Calculations on MgFeRh (P4/nmm) with r²SCAN yield an electrons per atom (filled shells, Fe 3d) of 6.6, a band centre from the Fermi level (filled shells, Fe 3d) of -3.11 eV, an electrons per atom (filled shells, Rh 4d) of 8.6 and a band centre from the Fermi level (filled shells, Rh 4d) of -2.59 eV.
Calculations on InZnBaLiF₆ (F4̄3m) with r²SCAN yield a bulk modulus of 70 GPa.
Calculations on the phosphorus 2p3/2 core state in MgSiAsP (Cc) with HSE yield a binding energy from the valence band top of 127.71 eV.
Calculations on Ca₂SeAt₂ (R3̄m) with r2SCAN+rVV10 yield a distance to the next valence band of 0.00 eV.
Calculations on tetragonal PbTiO₃(100) with an orthorhombic BaTiO₃(100) overlayer with r2SCAN+rVV10 yield a work of separation of 2.63 J/m², a shortest distance across of 1.99 Å and an interface dipole of -3.19 eV.
With r2SCAN+U, we obtain for Na3Fe(CO3)(PO4) (P21/m) an electron density of states mass of 1.1 m_e, an effective density of conduction states at 300 K of 3e+19 per cm³, a distance to the next conduction band of its spin of 0.05 eV, a hole density of states mass of 37 m_e, an effective density of valence states at 300 K of 5.6e+21 per cm³ and a distance to the next valence band of its spin of 0.00 eV.
Calculations on the magnesium iridium silicide MgIr₃Si₇ (R3̄c) with r²SCAN yield an interband ε2 (3 eV) of 16 and an interband ε2 (5 eV) of 17.
With r²SCAN, we obtain for PdAg4Au2 (Cmmm) a plasma frequency of 6.72 eV, a rms Fermi velocity of 11.0 ×10⁵ m/s, a resistivity times mean free path of 12.3 ×10⁻¹⁶ Ω m², a lowest plasma frequency of 4.90 eV, a highest plasma frequency of 8.14 eV and a resistivity times mean free path along best axis of 7.91 ×10⁻¹⁶ Ω m².
With GGA-PBEsol, we obtain for Mg₂LiNi intermetallic (P4/mmm) a resistivity times mean free path, ρλ (in the basal plane) of 9.259 10⁻¹⁶ Ω m², a resistivity times mean free path, ρλ (along c) of 10.59 10⁻¹⁶ Ω m², a Poisson's ratio (Hill average) of 0.269, a longitudinal speed of sound in a polycrystal of 5.676 km/s, a transverse speed of sound in a polycrystal of 3.193 km/s and an elastic Debye temperature of 423.6 K.
Calculations on Ba2Au6ZnGa (R-3m) with r²SCAN yield a quadrupole coupling size (Zn) of 18.1 MHz, a highest NQR line (Zn) of 5.44 MHz, a field gradient Vzz (Ga) of 5.84 ×10²¹ V/m², a field gradient's asymmetry (Ga) of 0.00, a quadrupole coupling size (Ga) of 24.1 MHz and a highest NQR line (Ga) of 12.1 MHz.
With r2SCAN+U, we obtain for the magnesium nickel manganese oxide Mg₃Ni₃MnO₈ (R3̄m) a largest atomic moment of 2.66 μB, a magnetisation of 0.24 T and a lead of parallel spins over the best other order of -10 meV per magnetic atom.
Calculations on Fr2MnF6 (Fm-3m) with r2SCAN+U yield a nearest neighbours (Mn–F) of 1.82 Å and a nearest neighbours (Fr–F) of 3.27 Å.
Calculations on the calcium zinc silicide Ca₂Zn₃Si (Fmmm) with r²SCAN yield a colour CIELAB (L*) of 82, a colour CIELAB (a*) of -2, a colour CIELAB (b*) of 10 and a colour CIELAB (C*) of 10.
Calculations on Fe incorporated on the Rh sublattice in strontium indium rhodium oxide Sr₃InRhO₆ (R3̄c) (at the chemical potential limit most favorable to the defect) with r2SCAN with HSE06 band edges yield a formation energy with Fermi level in mid gap of 0.39 eV.
Calculations on the manganese gallium chromium selenide Mn₃Ga₂Cr₁₂Se₂₄ (I4̄m2) with r²SCAN yield a site moments (Ga) of 0.03 μB.
Calculations on amorphous Ge48Te29Se23 with r2SCAN+rVV10 (remark: a learned potential made the glass) yield a harmonic heat capacity (500 K) of 0.273 J/(g K) and a harmonic heat capacity (600 K) of 0.274 J/(g K).
With r2SCAN+rVV10 with HSE06 band edges, we obtain for Te on Ga's site in chalcopyrite CuGaTe2 (I-42d) (in the growth that favours it most) a formation energy with Fermi level in mid gap of 1.61 eV.
With r²SCAN, we obtain for the titanium tantalum nitride TiTaN₂ (P4/mmm) a daylight through a 10 nm film of 46 %, a width of hyperbolic range of 0.00 eV and a mean interband ε2 from 800 to 2500 nm of 9.7.
With r2SCAN + SOC, we obtain for electron transport in ordered Cd₀.₇₅Zn₀.₂₅O (Cmmm) (remark: The undoped crystal's own electrons and holes change the coefficient by 10 μV/K or more up to 10¹⁸ per cm³ at 300 K, up to 10¹⁹ at 600 K and up to 10¹⁹ at 900 K, and the second set's often at heavier doping and lower temperature too. Those values hang on the gap, and on giving electrons and holes the same relaxation time. r2SCAN usually makes a gap too narrow. HSE06 gives these bands a gap of 0.92 eV) a highest power factor over relaxation time (with a coefficient of at least 100 microvolt per K, 600 K) of 3.5 ×10¹⁰ W/(m K² s).
Calculations on C₁₈H₄₈Ge₅ (R3) with r2SCAN + SOC yield a valence spin splitting of 32 meV and a conduction spin splitting of 0.00 meV.
Calculations on ScMg₂Ni intermetallic (Cmcm) with r²SCAN yield a resistivity at 300 K of 25.4 μΩ cm.
With r²SCAN, we obtain for TiNiZn (Cmcm) a mean Bader charge (Ti) of 1.39 e, a mean Bader charge (Ni) of -1.13 e and a mean Bader charge (Zn) of -0.26 e.
With r2SCAN+U, we obtain for PdCoO₂ delafossite (at T = 600 K) (remark: metallic, and in good metals electrons carry most of the heat; by r2SCAN, their part is 140 W/(m K) at 300 K; the lattice part leaves out scattering by electrons, so may be too high) a lattice thermal conductivity of 50 W/(m K), an isotopically pure lattice thermal conductivity of 52 W/(m K), a lattice thermal conductivity in 100 nm grains of 28 W/(m K), a lattice thermal diffusivity of 14 mm²/s, an isochoric heat capacity of 3.64 MJ/(m³ K) and a heat capacity weighted anharmonic linewidth percent of frequency of 0.58.
With r2SCAN+rVV10, we obtain for glassy Ta₂O₅–SiO₂–Ga₂O₃ (57.3 mol% Ta₂O₅, 38.7 mol% SiO₂, 4 mol% Ga₂O₃) (remark: a learned potential made the glass) a harmonic heat capacity (100 K) of 0.141 J/(g K), a harmonic heat capacity (150 K) of 0.207 J/(g K), a harmonic heat capacity (200 K) of 0.260 J/(g K), a harmonic heat capacity (250 K) of 0.300 J/(g K), a harmonic heat capacity (300 K) of 0.332 J/(g K) and a harmonic heat capacity (400 K) of 0.377 J/(g K).
Calculations on Ho₃Ir intermetallic (Pnma) with r²SCAN yield a permittivity at 633 nm (ε1) of -1.2 and a permittivity at 633 nm (ε2) of 18.
Calculations on the (010) facet of gadolinium tungsten oxide Gd₂W₄O₁₅ (P2₁/c) (outermost layer a half layer of O, subsurface O, O, W, O, a half layer of O and W) with r²SCAN yield an outer atoms move out from slab middle (O) of 0.21 Å.
With r²SCAN, we obtain for BaNiRh₂ intermetallic (R3m) a shear modulus of 30.3 GPa, a Young's modulus of 81.0 GPa, a Poisson ratio of 0.34, a density of 7.49 g/cm³, a hydrostatic bulk modulus of 77.6 GPa and a universal anisotropy index of 7.6.
Calculations on the (123̄2) facet of ordered KTa₀.₅Nb₀.₅O₃ (R3m) with r²SCAN yield a surface energy of 1.14 J/m².
Calculations on the barium tantalum oxide BaTaO₃ (Pm3̄m) with HSE03+SOC yield a density of states within about 0.2 eV of the Fermi level of 0.202 states/eV per atom.
With PBE0, we obtain for a defect pair of interstitial H and Al incorporated on the Zr sublattice in baddeleyite (ZrO₂) (remark: the host may rearrange around Al_Zr–H_i(+2)) a transition level above valence band (+2/+1) of 0.62 eV.
Calculations on a film of Bi(0001) on rutile-structured SnO₂(100) with r2SCAN+rVV10 (remark: this method failed a lab check: a work of adhesion's change between two substrates) yield a work of separation of 0.520 J/m², a work of adhesion (at most twice the metal's surface energy) of 0.517 J/m² and a contact angle of 48.4 degrees.
Calculations on Pt₂AuZn₂ intermetallic (P4/mbm) with r²SCAN yield a volume of 15.5 Å³ per atom.